Simulation summary

Compound  Symmetry  Case  Method  Result
orthorhombic BaSrMgAsP  Cmc21  conduction electrons  r2SCAN + spin-orbit coupling  highest power factor over relaxation time (with a coefficient of at least 100 microvolt per K, 600 K) 10 ×10¹⁰ W/(m K² s); highest power factor over relaxation time (with a coefficient of at least 100 microvolt per K, 900 K) 22 ×10¹⁰ W/(m K² s)
BaZn3In2O7  P63mc  -  r2SCAN shifted to the HSE06 gap  theoretical onset above band gap 0.06 eV; onset of direct absorption at 10 per μm 3.79 eV; direct absorption at 589 nm 0.00 per μm; efficiency of an ideal solar cell 0.5 μm thick by direct absorption 8.0 %
tetragonal Ba4Al  I4/m  on the lattice of Ba4Ga  PET-OMAD-S (machine-learned potential)  bulk modulus 10 GPa
cubic HfTi3Ir4Sn4  P-43m  -  DFT (r2SCAN)  bulk modulus 157 GPa
orthorhombic V2CoSn  Immm  on the lattice of V2CoGa  MS-PBEl  density of states within about 0.2 eV of the Fermi level 0.730 states/eV per atom; mean Fermi velocity 3.097 10⁵ m/s
rhombohedral Be2Zn3S5  R3m  at 5 GPa  DFT (r2SCAN)  theoretical smallest direct gap 3.606 eV
tetragonal La4Al2O  I4/mmm  -  HISS  theoretical band gap 0.0 eV
rhombohedral PtAl4  R-3m  on the lattice of NiAl4  DFT (PBEsol)  lowest optical phonon at the zone centre (negative if imaginary) 91.75 cm⁻¹
orthorhombic FeCo7  Fmmm  -  r2SCAN + spin-orbit coupling  magnetic anisotropy constant 0.13 MJ/m³; magnetic anisotropy energy 0.0088 meV per magnetic atom; magnetic anisotropy field 0.16 T; magnetic hardness parameter 0.20; bound on the energy product 237 kJ/m³; spin magnetisation 2.05 T
monoclinic C16H21BrO  P21  -  r2SCAN+rVV10 shifted to the HSE06 gap  refractive index at long wavelengths 1.70; electronic permittivity 2.88; refractive index at 589 nm 1.73; birefringence at long wavelengths 0.217; birefringence at 589 nm 0.245; Abbe number 31
orthorhombic Ca2Ir2Sn  Immm  -  DFT (r2SCAN)  volume 22 Å³/atom
tetragonal Ca2AlNbO6  I4/m  -  DFT (r2SCAN)  electrons per atom (filled shells, Al 3p) 0.7; band centre from the valence band top (filled shells, Al 3p) -3.95 eV; electrons per atom (filled shells, Nb 4d) 2.6; band centre from the valence band top (filled shells, Nb 4d) -3.79 eV; electrons per atom (filled shells, O 2p) 5.1; band centre from the valence band top (filled shells, O 2p) -2.21 eV